First-principles data

formula, symmetry, method, BTE-calculated LTC along the a axis at 300 K using r2SCAN [W/m-K], "κ_lat,b (300 K, BTE, r2SCAN) [W/m-K]", phonon thermal conductivity along the c axis at 300 K from r2SCAN Boltzmann transport calculations [W/m-K], "phonon mean free path at 50% cumulative lattice thermal conductivity at 300 K (BTE, r2SCAN) [nm]", "lattice contribution to the thermal conductivity at 300 K (directional average, single isotope per element, r2SCAN + BTE) [W/m-K]", "τ_4ph⁻¹/τ_tot⁻¹ for heat-carrying modes (r2SCAN-BTE, T = 300 K) [%]"
BaTa₂O₆, "P3̄1m, No. 162", r2SCAN meta-GGA, 3.91, 3.91, 1.84, 12.8, 3.22, 15.7
YMoN₃, "C2/c, No. 15", r2SCAN meta-GGA, 5.24, 4.22, 8.33, 30.4, 6.06, 4.9